Calculated properties

We ran r2SCAN on MnZr₄S₈ in F4̄3m and found that its total magnetic moment per formula unit is 0.00 μB.